Computed values

At the r2SCAN meta-GGA level, B2 Ta2 Ti1 (P4/mbm, #127) shows a cell volume (Z = 2) of 121.4 Å³ and a volume per atom of 12.14 Å³.

According to DFT (PBEsol), Cd3 Hg1 Se1 Te3 (Pmm2, #25) has a cell volume of 261.1 Å³, a number of formula units Z of 1 and a volume per atom of 32.63 Å³.

At the PET-OMat-S (machine-learned potential) level, N1 O1 V1 Y1 (P4/mmm, #123) shows a volume of the unit cell (4 atoms) of 51.57 Å³.

At the PET-MAD-S 1.6 (machine-learned potential) level, β-Sn3N4 (P63/m) shows a unit cell volume of 234.5 Å³ and a number of formula units Z of 2.

At the PET-OMat-S (machine-learned potential) level, chalcopyrite LiInTe2 (I-42d, #122) shows a cell volume V of 545.9 Å³, a number of formula units Z of 4 and a volume per atom of 34.12 Å³.

According to HSE06 hybrid DFT, scheelite-type BaWO4 (I41/a) has a unit-cell volume (Z = 4) of 407.3 Å³.

According to DFT (PBEsol), CuPt-ordered InGaSb2 has a cell volume (hexagonal axes) of 379.3 Å³ and a number of formula units Z of 3.

At the r2SCAN meta-GGA level, alpha-Zn3V2O8 shows a unit cell volume (52 atoms) of 575.6 Å³ and a volume per atom of 11.07 Å³.

At the r2SCAN meta-GGA level, Cl1 Cu4 I3 (P-43m, #215) shows a conventional cell volume of 201.6 Å³ and a number of formula units Z of 1.

According to HSE06 hybrid DFT, Mg10 S1 Se1 Te8 (C222, #21) has a cell volume V (40 atoms) of 1263 Å³.

At the TM level, Sc2FeAl4Ge2 (I4/mmm) shows a cell volume V (Z = 2) of 299.8 Å³.

At the HSE06 hybrid DFT level, As1 Cu1 Pt1 S2 (Cmc2_1, #36) shows a conventional cell volume (20 atoms) of 349.2 Å³.

At the r2SCAN meta-GGA level, CdGe2ZnO4 (Cmmm) shows a unit cell volume of 196.3 Å³ and a number of atoms in the cell of 16.

At the SevenNet-l3i5 (machine-learned potential) level, Al1 Cu1 O12 Sb4 (P2/m, #10) shows a unit cell volume of 211.7 Å³, a number of formula units Z of 1 and a volume per atom of 11.76 Å³.

At the HISS level, C1 Ca1 La2 Sn1 (P4/mmm, #123) shows a cell volume (Z = 1) of 137.3 Å³.

According to HSE06 hybrid DFT, NaLi3(SO4)2 (C2) has a unit cell volume of 322.8 Å³, a number of formula units Z of 2 and a volume per atom of 11.53 Å³.